With DFT-LDA, we obtain for Ti2SnS5Se (space group P3m1, trigonal) a density of states within about 0.2 eV of the Fermi level of 0.148 states/eV per atom.
With r2SCAN meta-GGA, we obtain for Ni3Cu2 (space group R-3m) (at 8 GPa) a density of states within about 0.2 eV of the Fermi level of 0.943 states/eV per atom, a spin polarisation near the Fermi level of -63.20 % and a largest spin moment on one atom of 0.636 μB.
Calculations on the (10-10) surface plane of Au5Cu intermetallic (space group P-62m, hexagonal) (8.5 Å film) with WC (remark: doubtful) yield a density of states within about 0.2 eV of the Fermi level of 0.301 states/eV per atom.
Calculations on the barium cobalt arsenide BaCo6As2 (space group P4/mmm, tetragonal) with MGGAC yield a density of states within about 0.2 eV of the Fermi level of 0.598 states/eV per atom, a spin polarisation near the Fermi level of -45.17 % and a largest spin moment on one atom of 2.099 μB.
With WC+SOC, we obtain for L12 TaCo3 a density of states within about 0.2 eV of the Fermi level of 0.975 states/eV per atom and a mean Fermi velocity of 2.523 10⁵ m/s.
Calculations on HfCuIn intermetallic (space group P63mc, hexagonal) with r2SCAN+SOC yield a density of states within about 0.2 eV of the Fermi level of 0.226 states/eV per atom.
With rev-vdW-DF2, we obtain for 1T-Nb2CS2 (+2.25% shear strain between [1-100] and [0001]) a density of states within about 0.2 eV of the Fermi level of 0.289 states/eV per atom, an energy relative to the unstrained cell of 0.545 meV/atom and a shear stress of 0.489 GPa.
With r2SCAN meta-GGA, we obtain for Mg4GaSn5 (space group P4/mmm) (+2% uniaxial strain along [110]) a density of states within about 0.2 eV of the Fermi level of 0.410 states/eV per atom, an energy relative to the unstrained cell of 0.826 meV/atom and a uniaxial stress, positive in tension of 0.491 GPa.
Calculations on AgSb3S6 (space group P-1, triclinic) (on the lattice of AgBi3S6) with HISS yield a density of states within about 0.2 eV of the Fermi level of 0.196 states/eV per atom.
Calculations on the magnesium gold zinc selenide MgAuZn2Se4 (space group I-42m, tetragonal) (+1.2% biaxial strain in the (001) plane) with r2SCAN+SOC yield a density of states within about 0.2 eV of the Fermi level of 0.651 states/eV per atom, an energy relative to the unstrained cell of 1.065 meV/atom and a mean in-plane stress, positive in tension of 0.561 GPa.
Calculations on Na2NiZnO4 (space group P2/m) (+2.4% uniaxial strain along [100], other dimensions held) with vdW-DF-C09 yield a density of states within about 0.2 eV of the Fermi level of 0.306 states/eV per atom.
With r2SCAN meta-GGA, we obtain for the beryllium osmium germanide Be4OsGe (space group F-43m, cubic) a density of states within about 0.2 eV of the Fermi level of 0.175 states/eV per atom, a shear modulus (Hill average) of 79.31 GPa, a Young's modulus (Hill average) of 208.8 GPa, an elastic constant C11 of 401.8 GPa, an elastic constant C12 of 82.86 GPa and an elastic constant C44 of 47.67 GPa.
Calculations on the tantalum titanium carbide TaTi2C2 (space group P63/mmc, hexagonal) with DFT-LDA yield a density of states within about 0.2 eV of the Fermi level of 0.633 states/eV per atom.
Calculations on Fe5Al intermetallic (space group C2/m, monoclinic) (spins ferromagnetic) with TASK yield a density of states within about 0.2 eV of the Fermi level of 0.661 states/eV per atom, a spin polarisation near the Fermi level of -53.38 % and a largest spin moment on one atom of 2.695 μB.
With HSE06 hybrid DFT, we obtain for TaRh2Zn intermetallic (space group Pmmm, orthorhombic) a density of states within about 0.2 eV of the Fermi level of 0.357 states/eV per atom, a mean Fermi velocity of 5.347 10⁵ m/s, a shear modulus (Hill average) of 71.82 GPa, a Young's modulus (Hill average) of 193.2 GPa, a Poisson's ratio (Hill average) of 0.345 and a longitudinal speed of sound in a polycrystal of 4.880 km/s.
Calculations on TiNb2Mo3 intermetallic (space group Cmmm, orthorhombic) (+1.5% biaxial strain in the (010) plane) with r2SCAN meta-GGA yield a density of states within about 0.2 eV of the Fermi level of 1.018 states/eV per atom, an energy relative to the unstrained cell of 3.453 meV/atom and a mean in-plane stress, positive in tension of 2.635 GPa.
With r2SCAN meta-GGA, we obtain for SbO2 (space group I41/amd, tetragonal) a density of states within about 0.2 eV of the Fermi level of 0.226 states/eV per atom.
Calculations on ReIr5 intermetallic (space group Cmmm, orthorhombic) (-1.5% biaxial strain in the (001) plane) with WC yield a density of states within about 0.2 eV of the Fermi level of 0.765 states/eV per atom.
With r2SCAN meta-GGA, we obtain for MgNi4Ga3 intermetallic (space group R-3m, rhombohedral) a density of states within about 0.2 eV of the Fermi level of 0.439 states/eV per atom.
Calculations on ScCuIn intermetallic (space group P63/mmc, hexagonal) with DFT-LDA yield a density of states within about 0.2 eV of the Fermi level of 0.716 states/eV per atom.
With SCAN+rVV10, we obtain for the nickel germanide NiGe (space group P213, cubic) a density of states within about 0.2 eV of the Fermi level of 0.374 states/eV per atom.
With WC, we obtain for Ag3Ni (space group P4/mmm) a density of states within about 0.2 eV of the Fermi level of 0.597 states/eV per atom and a mean Fermi velocity of 5.055 10⁵ m/s.
With DFT (PBEsol), we obtain for Mg2CoZn2Hg intermetallic (space group C2/m, monoclinic) a density of states within about 0.2 eV of the Fermi level of 0.505 states/eV per atom, a shear modulus (Hill average) of 46.76 GPa, a Young's modulus (Hill average) of 120.1 GPa, a Poisson's ratio (Hill average) of 0.284, a longitudinal speed of sound in a polycrystal of 4.531 km/s and a transverse speed of sound in a polycrystal of 2.489 km/s.
Calculations on Hf2Sn intermetallic (space group Cmmm, orthorhombic) with DFT-LDA yield a density of states within about 0.2 eV of the Fermi level of 0.694 states/eV per atom.